monoclinic rhodium vanadium selenide (RhV2Se4) (C2/m, No. 12); r²SCAN; net moment 0.00 μB per atom
monoclinic cerium arsenide (CeAs5) (P2_1/m, No. 11), P = 3 GPa; r²SCAN; net moment 0.12 μB per atom